Al5P2As2Bi (R3m, #160) was studied in HSEsol, where its conventional cell volume (hexagonal axes, 30 atoms) equals 692.3 Å³ and its volume per atom equals 23.08 Å³. TaTiSiC3 (P3m1, #156) was studied in optB88-vdW, where its volume of the unit cell (Z = 1) equals 76.38 Å³. ZrSnF6 (P2/c, #13) was studied in DFT-r2SCAN, where its unit-cell volume (16 atoms) equals 222.9 Å³. Within DFT-HSE06, Cu2Sc2O5 (Pna21, #33) is found to have a unit-cell volume (36 atoms) of 403.9 Å³ and a volume per atom of 11.22 Å³. Within DFT-HSE06, Fe2CoSn3 (Cmmm, #65) is found to have a cell volume V of 229.3 Å³, a number of formula units Z of 2 and a volume per atom of 19.11 Å³. Within DFT-r2SCAN, Ni2Si (dinickel silicide) (Pnma, #62) is found to have a volume of the conventional unit cell (Z = 4) of 127.8 Å³ and a volume per atom of 10.65 Å³. Within DFT-r2SCAN, TiGeO4 (I-4m2) is found to have a conventional cell volume of 131.7 Å³, a number of atoms in the cell of 12 and a volume per atom of 10.97 Å³. Within DFT-PBEsol, LaZnHfAs3 (P21/m, #11) is found to have a unit cell volume (12 atoms) of 264.1 Å³. Within PET-OMAD-S+D3(BJ) (machine-learned potential), NaI (sodium iodide) (Fm-3m, #225) is found to have a volume of the unit cell (8 atoms) of 244.2 Å³ and a volume per atom of 30.52 Å³. Within MS-B86bl, BaSr4N2Te2 (C2/m, #12) is found to have a volume of the unit cell (18 atoms) of 591.5 Å³. Nb2Se5 (C2/m, #12) was studied in DFT-PBE, where its volume of the unit cell (Z = 2) equals 495.6 Å³ and its volume per atom equals 35.40 Å³. Within DFT-r2SCAN, Zn20Ge2Si18AsN39 (P1, #1) is found to have a unit cell volume (80 atoms) of 848.0 Å³. Within r²SCAN+rVV10, In8Te12S3 (C2/c, #15) is found to have a unit cell volume of 2973 Å³, a number of formula units Z of 4 and a volume per atom of 32.31 Å³. Sc3Rh3Ge2As (P-62m, #189) was studied in DFT-r2SCAN, where its volume of the conventional unit cell equals 147.9 Å³ and its number of atoms in the cell equals 9. Gd7O12 (R-3, #148) was studied in DFT-r2SCAN, where its cell volume V (hexagonal axes) equals 836.8 Å³, its number of formula units Z equals 3 and its volume per atom equals 14.68 Å³. Within DFT-r2SCAN, CaLaBiFeO6 (Pc, #7) is found to have a volume of the conventional unit cell of 267.2 Å³ and a number of atoms in the cell of 20. Within DFT-PBEsol, Mg4HfZrPb2 (P4/mmm, #123) is found to have a conventional cell volume of 172.0 Å³, a number of formula units Z of 1 and a volume per atom of 21.50 Å³. MgFeNi2C (P4/mmm, #123) was studied in MACE-MPA-0 (machine-learned potential), where its conventional cell volume equals 55.73 Å³, its number of atoms in the cell equals 5 and its volume per atom equals 11.15 Å³. Ag8AlSn2 (P-1) was studied in DFT-r2SCAN, where its unit cell volume (Z = 1) equals 201.2 Å³ and its volume per atom equals 18.29 Å³. Within DFT-r2SCAN, MoSiSb (I4mm) is found to have a unit-cell volume of 102.3 Å³, a number of formula units Z of 2 and a volume per atom of 17.05 Å³. RbCsAg3AuP2 (Cm, #8) was studied in DFT-PBEsol, where its unit-cell volume (16 atoms) equals 500.3 Å³. Pb2IrO3 (Immm, #71) was studied in DFT-r2SCAN, where its unit-cell volume equals 190.2 Å³ and its number of atoms in the cell equals 12. Within r²SCAN+D3(BJ)+SOC, RbCsY2Se4 (P-6m2, #187) is found to have a unit-cell volume of 248.0 Å³ and a number of formula units Z of 1. Within DFT (LDA), YRhC2 (Amm2, #38) is found to have a unit cell volume of 101.3 Å³, a number of formula units Z of 2 and a volume per atom of 12.67 Å³.